Calculated properties

| Crystal | Space group | Theory | Remark | Magnetic moment [μB per formula unit] |
|---|---|---|---|---|
| Y4Mn3Co3Al2 intermetallic | C2/m, no. 12 | DFT (r2SCAN) | - | 0.86 |
| cubic perovskite BaRuO3 | Pm-3m, no. 221 | PW91 | - | 1.76 |
| scandium zirconium carbide (ScZrC2) | R-3m, no. 166 | DFT (r2SCAN) | - | 0.00 |
| pyrochlore Y2Ge2O7 | - | PBE0 | - | 0.00 |
| gold nickel oxide (AuNiO2) | R-3m, no. 166 | r2SCAN-L | - | 1.0 |
| CrCo4Al3 intermetallic | P4/mmm, no. 123 | DFT (PBEsol) | another spin order may be lower | 3.24 |
| Sc2CoPt intermetallic | P4/mmm, no. 123 | DFT (r2SCAN) | - | 0.69 |
| lithium barium telluride (LiBaTe2) | P4/nmm, no. 129 | DFT (PBE) | - | 0.00 |
| nickel gold sulfide (Ni4AuS8) | F-43m, no. 216 | DFT (r2SCAN) | - | 0.00 |
| tin vanadium iodide (SnV2I6) | P-31m, no. 162 | r2SCAN+rVV10 | - | 0.00 |
| cubic Laves phase YIr2 | - | DFT (r2SCAN) | - | 0.00 |
| sodium beryllium fluoride (Na2BeF4) | R-3, no. 148 | r2SCAN+rVV10 | - | 0.00 |
| potassium nitride (KN3) | Pa-3, no. 205 | r2SCAN+rVV10 | - | 0.00 |
| gallium hafnium nitride (GaHf3N2) | P63/mmc, no. 194 | DFT (r2SCAN) | - | 0.00 |
| Sb2RuFeO6 | R3 | DFT (PBEsol) | another spin order may be lower | 3.85 |
| IrNi6Cu intermetallic | P4/mmm, no. 123 | r2SCAN+rVV10 | - | 5.08 |
| lanthanum cobalt zinc oxide (La4CoZnO8) | Cmmm, no. 65 | DFT (r2SCAN) | - | 0.00 |
| Li9Fe6Cr(PO4)8 | Pm, no. 6 | r2SCAN+U | the magnetic order is undecided | 3.00 |
| yttrium manganese germanide (YMn2Ge2) | I4/mmm, no. 139 | DFT (LDA) | other calculations of this phase find no net moment | 3.50 |
| Sr2TeF2 | I4/mmm | r2SCAN+rVV10 | - | 0.00 |
| Ti3SiO8 | I-42m, no. 121 | DFT (r2SCAN) | - | 0.00 |
| NiScRhO5 | P21/c | r2SCAN+U | - | 0.00 |
| lead manganese fluoride (PbMn2F6) | P-31m, no. 162 | PBEsol+U | other calculations of this phase find no net moment | 10.00 |
| lanthanum fluoride (LaF3) | Pm-3m, no. 221 | DFT (PBE) | - | 0.00 |